Task: estimate the r2SCAN + SOC result for As2BaCaMg [Cmc21] (remark: The undoped crystal's own electrons and holes change the coefficient by 10 μV/K or more up to 10¹⁸ per cm³ at 900 K, and the second set's often at heavier doping and lower temperature too. Those values hang on the gap, and on giving electrons and holes the same relaxation time. r2SCAN usually makes a gap too narrow. HSE06 gives these bands a gap of 1.19 eV).
Answer: intrinsic Seebeck coefficient at 600 K with DOS scattering -292 μV/K and intrinsic Seebeck coefficient at 900 K with DOS scattering -252 μV/K